Calculated properties

Crystal	Space group	Case	Theory	Debye temperature (elastic) [K]	measured
orthorhombic Ti$_{6}$CoNi$_{2}$Pd$_{3}$	Cmmm	-	DFT (r2SCAN)	340.5	-
Li2ZnGeTe4	I-4	-	DFT (PBEsol)	169.2	-
tetragonal Sr$_{2}$OPo	P4/nmm	-	DFT (PBEsol)	205.1	-
tetragonal Ba$_{2}$Zn$_{2}$OSe$_{2}$F$_{2}$	I4/mmm	-	hybrid DFT (HSE06)	274.6	-
orthorhombic InGa$_{2}$Al$_{2}$P$_{5}$	Imm2	-	PET-MAD-S 1.6 (machine-learned potential)	417.4	-
V3Nb7	C2/m	-	DFT (PBEsol)	247.6	-
rhombohedral Ta$_{3}$Ti$_{3}$Ge$_{2}$	R32	SL with (m, n) = (1, 1)	PET-MAD-S 1.6 (machine-learned potential)	321.5	-
orthorhombic tantalum diboride (TaB$_{2}$)	Pmmn	-	DFT (r2SCAN)	595.3	TaB2 (P6/mmm): Debye temperature = 452 K (calorimetric, low temperature, acoustic modes only convention, low-temperature heat capacity)